DFT results

r2SCAN with independent particles and HSE06's gap, at long wavelengths predicts that Li2Ba2Mg2Al2GeSiN8 (P-4) (gap: HSE06, wavelength: 589, thickness: 500) has a long-wave refractive index by independent particles of 2.16 and a long-wave birefringence by independent particles of 0.033.

r2SCAN+U with independent particles and r2SCAN+U's gap, at long wavelengths gives Fe9O10 (P-1, No. 2) (gap: own, wavelength: 700, thickness: 200) a long-wave refractive index by independent particles of 2.40 and a long-wave birefringence by independent particles of 0.241.